DFT results

Within r2SCAN with HSE06 band edges, interstitial Al in Al4B6O15 [R3] (in the growth that favours it most) (remark: further charges may be stable) is found to have a formation energy with Fermi level at valence band top (charge +3) of -5.98 eV, a formation energy with Fermi level at valence band top (charge +2) of -2.55 eV, a formation energy with Fermi level at valence band top (charge +1) of 0.77 eV and a formation energy with Fermi level at valence band top (charge -2) of 17.57 eV.